First-principles data

Task: estimate the DFT-r2SCAN result for Mg4Pd5Au4 (I4/m).
Answer: distance to the convex hull 56 meV per atom, cohesive energy 3.69 eV/atom, N(E<sub>F</sub>) 0.33 per eV per atom, bare Sommerfeld coefficient 10.0 mJ/(mol K²), density 11.21 g/cm3 and formation energy per atom including spin-orbit coupling -0.535 eV/atom

Task: estimate the PBEsol+DMFT result for Nb<sub>3</sub>O<sub>8</sub>W (Pm-3m, No. 221) (uniaxial strain ε = +1.6% along [111]).
Answer: γ<sub>el</sub> 115.46 mJ/(mol K²)

Q: What does DFT-r2SCAN give for CdSiN2 (I-42d)?
A: The heat capacity at constant volume (50 K) is 11.6 J/(mol K), the heat capacity at constant volume (100 K) is 26.0 J/(mol K), the heat capacity at constant volume (200 K) is 49.2 J/(mol K), the heat capacity at constant volume (298 K) is 65.6 J/(mol K), the heat capacity at constant volume (600 K) is 87.6 J/(mol K) and the heat capacity at constant volume (1000 K) is 94.8 J/(mol K).

Q: What does r²SCAN+rVV10 give for TlOsOBr4 (C2/m)?
A: The distance to the convex hull is 0.0 meV per atom, the cohesive energy is 3.47 eV/atom, the N(E<sub>F</sub>) is 0.36 per eV per atom, the bare Sommerfeld coefficient is 5.88 mJ/(mol K²), the density is 7.11 g/cm3 and the formation energy per atom including spin-orbit coupling is -0.645 eV/atom.

Task: estimate the PBEsol+DMFT result for CoPrSi (P4/nmm, No. 129).
Answer: γ<sub>el</sub> 8.511 mJ/(mol K²)

Task: estimate the DFT-r2SCAN result for Pd9ZnIn2 (P4/mmm).
Answer: distance to the convex hull 44 meV per atom, cohesive energy 4.01 eV/atom, N(E<sub>F</sub>) 0.84 per eV per atom, bare Sommerfeld coefficient 23.8 mJ/(mol K²) and density 11.18 g/cm3

Q: What does DFT-r2SCAN give for Ir<sub>2</sub>La<sub>2</sub>Sn (C2/c, No. 15)?
A: The distance to the convex hull is 0.0 meV per atom, the cohesive energy is 5.94 eV/atom, the N(E<sub>F</sub>) is 0.56 per eV per atom, the bare Sommerfeld coefficient is 6.65 mJ/(mol K²), the density is 10.92 g/cm3 and the formation energy per atom including spin-orbit coupling is -0.852 eV/atom.

Task: estimate the DFT-r2SCAN result for Ag<sub>3</sub>Sb with bismuth occupying 1 out of 6 antimony sites.
Answer: relative volume change upon formation from the pure elements -6.82 %, formation enthalpy 0.0519 eV/atom and energy relative to the lowest-energy decomposition products 0.052 eV/atom

Q: What does DFT-r2SCAN give for GeIrO<sub>6</sub>Pd (P-31c, No. 163)?
A: The distance to the convex hull is 114 meV per atom, the cohesive energy is 4.54 eV/atom, the N(E<sub>F</sub>) is 0.29 per eV per atom, the bare Sommerfeld coefficient is 6.12 mJ/(mol K²), the density is 8.33 g/cm3 and the formation energy per atom including spin-orbit coupling is -0.984 eV/atom.

Q: What does a learned potential, quasi-harmonic to first order, at constant pressure, on a structure that the potential relaxed and DFT didn't give for Ir2Si3Te3 (R-3)?
A: The heat capacity at constant pressure at 300 K by a learned potential is 180.8 J/(mol K).

Task: estimate the DFT-r2SCAN result for amorphous Al<sub>19</sub>B<sub>31</sub>Zr<sub>50</sub> (remark: a learned potential made the glass).
Answer: N(E<sub>F</sub>) 0.55 per eV per atom and Sommerfeld constant from the bare density of states 1.6 ×10⁻⁴ k_B/K per atom

Q: What does PBEsol+DMFT at 600 K with a fixed double counting give for H<sub>2</sub>InNb<sub>10</sub>Sn<sub>7</sub>V<sub>14</sub> (Cmmm, No. 65) (double counting: fixed, bands: pbesol, kelvin: 600)?
A: The DMFT magnetic-ion character of the band-edge states (lesser of the two edge values, 0 if there is no gap or a broad band defines it) is 0.00 % and the electronic heat capacity coefficient by DMFT is 177 mJ/(mol K²).

Task: estimate the DFT-r2SCAN result for Ca3Mg7Pd4 (C2/m).
Answer: distance to the convex hull 27 meV per atom, cohesive energy 2.96 eV/atom, N(E<sub>F</sub>) 0.43 per eV per atom, bare Sommerfeld coefficient 14.3 mJ/(mol K²) and density 3.88 g/cm3

Q: What does PBEsol+DMFT give for AgInMgRu (P-42m, No. 111)?
A: The γ<sub>el</sub> is 4.412 mJ/(mol K²).

Q: What does DFT-r2SCAN give for Ni2Sb3 (R-3c)?
A: The distance to the convex hull is 39 meV per atom, the cohesive energy is 3.57 eV/atom, the N(E<sub>F</sub>) is 0.48 per eV per atom, the bare Sommerfeld coefficient is 5.60 mJ/(mol K²), the density is 8.13 g/cm3 and the formation energy per atom including spin-orbit coupling is -0.175 eV/atom.

Task: estimate the DFT-r2SCAN result for BaGa3Ge (I4mm).
Answer: distance to the convex hull 38 meV per atom, cohesive energy 3.35 eV/atom, N(E<sub>F</sub>) 0.20 per eV per atom, bare Sommerfeld coefficient 2.30 mJ/(mol K²) and density 6.14 g/cm3

Q: What does PBEsol+DMFT give for Al<sub>2</sub>MoPt (P4/mmm, No. 123)?
A: The γ<sub>el</sub> is 8.840 mJ/(mol K²).

Q: What does r²SCAN+rVV10 give for AuO<sub>3</sub>Se (P-1, No. 2)?
A: The heat capacity at constant volume (50 K) is 26.5 J/(mol K), the heat capacity at constant volume (100 K) is 48.5 J/(mol K), the heat capacity at constant volume (200 K) is 77.5 J/(mol K), the heat capacity at constant volume (298 K) is 95.0 J/(mol K), the heat capacity at constant volume (600 K) is 115.0 J/(mol K) and the heat capacity at constant volume (1000 K) is 121.0 J/(mol K).

Q: What does a learned potential, harmonic, at constant volume, without any electrons' part, on a structure that the potential relaxed and DFT didn't give for La<sub>7</sub>Rh<sub>5</sub> (C2/m, No. 12)?
A: The lattice specific heat C<sub>v</sub> at 298 K (harmonic phonons, ML potential) is 294 J/(mol K).

In the lab, Fe (Im-3m) at ambient pressure shows a linear thermal expansion coefficient of 12.2 10⁻⁶/K (commercial purity), a Grüneisen parameter of 1.6 (derived from expansion, compressibility and heat capacity), a heat capacity of 25.7 J/(mol K) (300 K) and a standard entropy of 27 J/(mol K) (298 K).
Q: What does PET-OMAD-S (machine-learned potential) give for Fe (Fm-3m, No. 225) (at 7.5 gigapascals)?
A: The mean linear thermal expansivity at 300 K is 10.33 ppm/°C, the mean Gruneisen parameter ⟨γ⟩ (300 K) is 2.708, the C<sub>p</sub> at 300 K is 22.97 J/(mol K) and the S(298.15 K) is 23.69 J/(mol K).

Task: estimate the DFT-r2SCAN result for Cu<sub>2</sub>Ga<sub>2</sub>Se<sub>3</sub>Te (C2, No. 5).
Answer: vibrational entropy at 50 K 40.8 J/(mol K), vibrational entropy at 100 K 112.0 J/(mol K), vibrational entropy at 200 K 223.2 J/(mol K), vibrational entropy at 298 K 297.6 J/(mol K), vibrational entropy at 600 K 433.6 J/(mol K) and vibrational entropy at 1000 K 534.4 J/(mol K)

Q: What does DFT-r2SCAN give for AgPd<sub>8</sub>Sb<sub>2</sub> (Immm, No. 71)?
A: The distance to the convex hull is 11 meV per atom, the cohesive energy is 4.03 eV/atom, the N(E<sub>F</sub>) is 0.31 per eV per atom, the bare Sommerfeld coefficient is 7.9 mJ/(mol K²), the density is 10.93 g/cm3 and the formation energy per atom including spin-orbit coupling is -0.316 eV/atom.

Q: What does r²SCAN, harmonic, at constant volume give for N<sub>10</sub>Sc<sub>5</sub>Zr<sub>4</sub> (C2/m, No. 12)?
A: The constant-volume heat capacity at 298 K (r2SCAN, harmonic approximation) is 361 J/(mol K).

Task: estimate the PBEsol+DMFT result for FeGe2 (P42/mnm).
Answer: γ<sub>el</sub> 0.537 mJ/(mol K²)